crystal, symmetry, method, result
CoCu₃F₈, P1, r²SCAN+U, n-type DOS effective mass 8.6 m₀; CB effective density of states at 300 K 6.3e+20 cm^-3; splitting between the lowest CB and the next like-spin CB 0.21 eV; density-of-states mass m_d* for holes 25 m₀; VB effective density of states at 300 K 3.1e+21 cm^-3; energy offset ΔE to the next same-spin valence band 0.06 eV
IrYbSr₃O₆, R3̄c, DFT-r2SCAN, n-type DOS effective mass 20 m₀; CB effective density of states at 300 K 2.2e+21 cm^-3; splitting between the lowest CB and the next like-spin CB 2.51 eV; hole effective mass m_p* 5.1 m₀; density-of-states mass m_d* for holes 11 m₀; VB effective density of states at 300 K 9.4e+20 cm^-3
Ti₂Ba₃S₇, I4/mmm, DFT-r2SCAN, n-type DOS effective mass 0.74 m₀; CB effective density of states at 300 K 1.6e+19 cm^-3; ΔE to next CB 0.02 eV; hole effective mass m_p* 0.96 m₀; density-of-states mass m_d* for holes 2.2 m₀; VB effective density of states at 300 K 8.5e+19 cm^-3
K4SnBr6, R-3c, r²SCAN+rVV10, n-type DOS effective mass 4.2 m₀; CB effective density of states at 300 K 2.2e+20 cm^-3; ΔE to next CB 0.00 eV; hole effective mass m_p* 2.7 m₀; density-of-states mass m_d* for holes 3.8 m₀; VB effective density of states at 300 K 1.9e+20 cm^-3